Simulation summary

Crystal, Space group, System, Theory, Remark, Energy relative to the P3m1 structure [meV/atom]
4H-SiC, P63mc, started as P63mc, HSE06, doubtful: it includes the strain energy of another functional's geometry, -0.11